First-principles data

| Crystal | Space group | Functional | Remark | Result |
|---|---|---|---|---|
| Mg3ZnSe4 | P-43m | HSE06 | - | volume of the unit cell 204.6 Å³; number of formula units Z 1; volume per atom 25.57 Å³ |
| Ti3FeRh2 | P4/mmm | PBEsol | - | cell volume 82.41 Å³; number of formula units Z 1 |
| bismuth orthosilicate | I-43d | PBE | - | unit-cell volume 1143 Å³; number of formula units Z 4; volume per atom 15.04 Å³ |
| Ba2CuAu6Ge | R-3m | r²SCAN | - | unit cell volume (hexagonal axes, Z = 3) 723.0 Å³; volume per atom 24.10 Å³ |
| AgNi2IO6 | R3 | PBEsol | not the ground state; doubtful: the run may have ended in a false, metastable or unconverged electronic or spin state | unit cell volume (hexagonal axes, Z = 3) 340.6 Å³ |
| MgCd2Se3 | P6_3mc | PBEsol | - | unit-cell volume 330.7 Å³; number of formula units Z 2 |
| Ge2In2STe4 | P-3m1 | SCAN+rVV10 | doubtful: the cell isn't fully relaxed | unit cell volume (Z = 1) 247.4 Å³ |
| InAl3P3N | Pmm2 | PET-MAD-S 1.6 (machine-learned potential) | - | unit cell volume (8 atoms) 148.3 Å³ |
| Y5CoHg4 | P4/mmm | r²SCAN | - | unit-cell volume 243.1 Å³; number of atoms in the cell 10; volume per atom 24.31 Å³ |
| TiNbCu | P4/nmm | r²SCAN | - | unit cell volume (6 atoms) 92.70 Å³ |
| Mg2Si5N8 | Cc | HSE06 | - | cell volume V (Z = 4) 672.0 Å³; volume per atom 11.20 Å³ |
| W2AlSi3 | P4mm | r²SCAN | - | unit cell volume 82.92 Å³; number of atoms in the cell 6 |
| BaPd2P2 | I4/mmm | PBEsol | - | conventional cell volume 183.1 Å³; number of formula units Z 2 |
| V4Ru8Ga3Si | Pmmm | PBEsol | - | unit cell volume 209.6 Å³; number of formula units Z 1 |
| SnGeSi4O12 | C2 | PBE+D3 | - | unit-cell volume 481.1 Å³; number of atoms in the cell 36 |
| SnSi7C8 | Pm | r²SCAN | - | unit cell volume 175.7 Å³; number of formula units Z 1; volume per atom 10.98 Å³ |
| Na2SrPuS4 | P2/m | r²SCAN | - | unit cell volume 195.0 Å³; number of formula units Z 1 |
| SiO2 | I41/amd | PBEsol | - | unit-cell volume 103.6 Å³; number of formula units Z 4; volume per atom 8.630 Å³ |
| Sn7Ge3Si6 | Pm | PBEsol | - | volume of the unit cell 422.4 Å³; number of formula units Z 1; volume per atom 26.40 Å³ |
| Ag2TeS3 | Cc | r²SCAN | - | unit cell volume 568.1 Å³; number of formula units Z 4; volume per atom 23.67 Å³ |
| Fe7Ge | Fm-3m | r²SCAN | - | cell volume (32 atoms) 389.6 Å³ |
| TlAgBi2SnS5 | R3m | r²SCAN | - | cell volume (hexagonal axes, Z = 3) 745.5 Å³ |
| Ag2TiS3 | Cmc2_1 | SevenNet-0 (machine-learned potential) | - | unit cell volume (24 atoms) 550.2 Å³ |
| ordered GaP0.25As0.75 | Pmm2 | PBEsol | - | unit cell volume (8 atoms) 175.9 Å³ |
| In4Al2N3P3 | Cm | LDA | - | volume of the conventional unit cell (24 atoms) 427.3 Å³ |
| SnGe2SeTe2 | Cm | r²SCAN | - | volume of the conventional unit cell 340.0 Å³; number of atoms in the cell 12 |
| Cs2In2(Te4O10)(TeO3)2 | P-1 | RPBE | - | unit cell volume (Z = 1) 551.5 Å³; volume per atom 21.21 Å³ |
| Nb3VAu4Al4 | C2/m | r²SCAN | - | unit cell volume 395.9 Å³; number of atoms in the cell 24 |
| Sr5V3O13 | P6_3/m | r2SCANh | - | volume of the unit cell (42 atoms) 648.9 Å³ |
| YMn6Si4Ge2 | P6/mmm | PBE | - | volume of the conventional unit cell 179.0 Å³; number of atoms in the cell 13; volume per atom 13.77 Å³ |
| Cs12Cr5O16F7 | R3 | HSE06 | - | cell volume (hexagonal axes, Z = 3) 2939 Å³ |
| Ir3Ni2 | R-3m | PET-OMat-S (machine-learned potential) | - | cell volume V (hexagonal axes) 198.5 Å³; number of atoms in the cell 15 |